First-principles data

ZrTiNb₂N₄ in Pmmm, #47
functional: r2SCAN
formation energy: -1.51 eV/atom

Cs₂RbIrH₆ in Fm3̄m, #225
functional: PBEsol
bulk modulus: 24 GPa

TiFeAs in P6̄2m, #189
functional: r2SCAN
percent change of axes for 1 percent of volume (a): 0.33
percent change of axes for 1 percent of volume (c): 0.35

IO2F in P212121
functional: r²SCAN+rVV10
highest phonon frequency: 856 cm-1
highest longitudinal phonon frequency at gamma: 856 cm-1
mean phonon frequency: 324 cm-1
Debye temperature of the mean phonon frequency: 621 K
widest phonon gap: 90 cm-1
zero point energy: 60.2 meV/atom

tungsten trioxide in P2₁/c, #14, V_O, 4e site, x = 0.25, y = 0.18, z = 0.49, in the growth limit that most favours the defect
functional: r²SCAN with HSE06 band edges
remark: further charges may be stable
formation energy with Fermi level at valence band top (charge +2): -3.87 eV

CaAg₄F₆ in P1, #1, n-type conduction
functional: r²SCAN with spin–orbit coupling
remark: The undoped crystal's own electrons and holes change the coefficient by 10 μV/K or more up to 10¹⁸ per cm³ at 900 K, and the second set's often at heavier doping and lower temperature too. Those values hang on the gap, and on giving electrons and holes the same relaxation time. r2SCAN usually makes a gap too narrow. HSE06 gives these bands a gap of 2.35 eV
Seebeck coefficient at 900 K (doping 1e+18 per cm³): -529 μV/K
Seebeck coefficient at 900 K (doping 1e+19 per cm³): -368 μV/K
Seebeck coefficient at 900 K (doping 1e+20 per cm³): -182 μV/K

ScAg3As2O8 in C2/m, +2% uniaxial strain along [010]
functional: r²SCAN+D3(BJ)-ATM+SOC
energy relative to the unstrained cell: 2.019 meV/atom
uniaxial stress, positive in tension: 2.444 GPa

orthorhombic Bi₂MoO₆
functional: r²SCANh
static dielectric constant: 40.3

titanium diarsenide in Pnnm, #58
functional: r2SCAN
electrons per atom (filled shells, Ti 3d): 3.0
band centre from the Fermi level (filled shells, Ti 3d): -2.40 eV
electrons per atom (filled shells, As 4s): 1.7
band centre from the Fermi level (filled shells, As 4s): -11.39 eV
electrons per atom (filled shells, As 4p): 3.5
band centre from the Fermi level (filled shells, As 4p): -3.86 eV

VNbO₅ in P4/nmm, #129
functional: rVV10
hole mass (harmonic mean over directions): 2.247 m_e
shear modulus (Hill average): 35.04 GPa
Young's modulus (Hill average): 90.04 GPa
elastic constant C11: 187.9 GPa
elastic constant C12: 92.08 GPa

M-type LuTaO4 in C2/c, interstitial H
functional: r²SCAN with HSE06 band edges
transition level above valence band (+1/-1): 4.03 eV
transition level below conduction band (+1/-1): 1.69 eV

La₂YRh₄As₃ in P4̄m2, #115
functional: r2SCAN
remark: metallic, and in good metals electrons carry most of the heat
bulk over shear modulus: 3.52
longitudinal sound speed: 4.48 km/s
transverse sound speed: 2.03 km/s
mean sound speed: 2.29 km/s
Debye temperature: 253 K
minimum lattice thermal conductivity: 0.65 W/(m K)

Bi3Se4 in R-3m
functional: r²SCAN+rVV10
permittivity at 633 nm (ε1): 23
permittivity at 633 nm (ε2): 12

BaMn(SeO₄)₂ in R3̄, #148
functional: r²SCAN+U
rms displacement at 298 K (Ba, c): 0.120 Å
rms displacement at 298 K (Ba, perpendicular to c): 0.105 Å
rms displacement at 298 K (Mn, c): 0.102 Å
rms displacement at 298 K (Mn, perpendicular to c): 0.095 Å
rms displacement at 298 K (Se, c): 0.098 Å
rms displacement at 298 K (Se, perpendicular to c): 0.083 Å

Hf₂ZrGeO₈ in P4̄2m, #111
functional: PBEsol
volume: 10.5 Å³/atom

RuAsTe in P21/c
functional: r2SCAN
volume: 19.9 Å³/atom

rhombohedral Ba₂NF(0001)/tetragonal Ca₄As₂O(101) heterostructure
functional: r²SCAN+rVV10 with HSE06 band edges
valence offset (film less substrate): -0.42 eV
conduction offset (film less substrate): -0.44 eV

V₂MoO₈ in Cmm2, #35
functional: r²SCAN with spin–orbit coupling
remark: The undoped crystal's own electrons and holes change the coefficient by 10 μV/K or more up to 10¹⁸ per cm³ at 900 K, and the second set's often at heavier doping and lower temperature too. Those values hang on the gap, and on giving electrons and holes the same relaxation time. r2SCAN usually makes a gap too narrow. HSE06 gives these bands a gap of 2.12 eV
undoped Seebeck coefficient (600 K): -156 μV/K
undoped Seebeck coefficient (900 K): -81 μV/K

GaAl3N4 in Pmn21, electrons
functional: r²SCAN with spin–orbit coupling
Seebeck coefficient at 900 K (doping 1e+18 per cm³): -481 μV/K
Seebeck coefficient at 900 K (doping 1e+19 per cm³): -286 μV/K
Seebeck coefficient at 900 K (doping 1e+20 per cm³): -117 μV/K

LaIn₃ in Pm3̄m, #221
functional: r²SCAN+rVV10
formation energy: -0.60 eV/atom
observed: formation enthalpy = -0.5414 eV/atom (AuCu3 type, 298 K, DTA)

BAsO₃ in P1̄, #2
functional: r²SCAN+rVV10
mean Bader basin volume (B): 1.5 Å³
mean Bader basin volume (As): 16.3 Å³
mean Bader basin volume (O): 14.7 Å³

InSc₃O₆ in Cm, #8, constrained to the InGa₃O₆ lattice
functional: r2SCAN
calculated band gap: 4.32 eV

BeCN₂ in I4̄2d, #122, Hᵢ, at the defect's most favorable μ limit
functional: r²SCAN with HSE06 band edges
formation energy with Fermi level at valence band top (charge +1): -0.60 eV
formation energy with Fermi level at valence band top (charge 0): 2.63 eV
formation energy with Fermi level at valence band top (charge -1): 5.15 eV

Cu₂InGaSe₄ in I4̄, #82, n-type conduction
functional: HSE06 with spin–orbit coupling
Seebeck coefficient at 900 K (doping 1e+18 per cm³): -357 μV/K
Seebeck coefficient at 900 K (doping 1e+19 per cm³): -177 μV/K
Seebeck coefficient at 900 K (doping 1e+20 per cm³): -63 μV/K

Cd-on-Ga substitutional defect at the interface of InAs on (001)-oriented GaSb, areal density 1.33 × 10¹⁴ cm⁻²
functional: r2SCAN
segregation energy (from the interior of GaSb): -0.03 eV

Ba₄CaMo₃O₁₂ in Immm, #71
functional: r²SCAN+U
largest spin moment within a sphere: 1.00 μB

Ca₂Zr₇O₁₆ in C2/m, #12
functional: r²SCAN, of the electrons alone, at long wavelengths
birefringence: 0.099
refractive index: 2.099

RuCuAl₄ in C2/m, #12, under uniaxial strain of +3% in the [100] direction
functional: PBEsol
calculated band gap: 0.00 eV

amorphous HfScAlON (27.1 at.% Hf, 11.3 at.% Sc, 2 at.% Al, 29.7 at.% O and 29.7 at.% N)
functional: r²SCAN+rVV10
remark: a learned potential made the glass; this method failed its lab check; its conductivities tend to be low
Allen-Feldman thermal conductivity (100 K): 0.389 W/(m K)
Allen-Feldman thermal conductivity (150 K): 0.536 W/(m K)
Allen-Feldman thermal conductivity (200 K): 0.650 W/(m K)
Allen-Feldman thermal conductivity (250 K): 0.734 W/(m K)
Allen-Feldman thermal conductivity (400 K): 0.872 W/(m K)
Allen-Feldman thermal conductivity (500 K): 0.915 W/(m K)

calcium nitride fluoride in R3m, #160
functional: r2SCAN
formation energy: -2.19 eV/atom

BaLaRhTiO₆ in P2₁/m, #11
functional: HSE06
calculated least direct gap: 2.94 eV
calculated band gap with spin-orbit coupling: 2.90 eV

silver selenide in Cmcm, #63
functional: r²SCAN with spin–orbit coupling
valence spin splitting: 0.00 meV
valence spin splitting coefficient α: 0.00 eV Å
conduction spin splitting: 0.00 meV
conduction spin splitting coefficient α: 0.00 eV Å